α-Sr2CrO4 [I4/mmm] was studied in r²SCAN+U, where its net magnetic moment equals 0.00 μB/formula unit.

rhombohedral NiCr3Ru4B8O24 [No. 148] was studied in r²SCAN+U (remark: the magnetic order is undecided), where its total magnetic moment equals 6.0 μB per formula unit.

monoclinic Ta2Co2O7 [No. 12] was studied in r²SCAN+U, where its magnetic moment equals 0.00 μB per formula unit.

Within r2SCAN meta-GGA, orthorhombic PdAsO4 [No. 30] is found to have a magnetic moment per formula unit of 0.00 μB.

9R-MnBaO3 was studied in r²SCAN+U, where its total magnetic moment equals 0.00 μB per formula unit.

rhombohedral Sr3O5H4 [No. 166] was studied in vdW-DF-cx, where its total magnetic moment equals 0.00 μB/formula unit.

Within HSE06 hybrid DFT, K2UO4 [I4/mmm] is found to have a total magnetic moment per formula unit of 0.00 μB.

tetragonal Bi4MnZrCa2 [No. 115] was studied in DFT (PBE) (remark: another spin order may be lower), where its magnetic moment equals 2.89 μB per formula unit.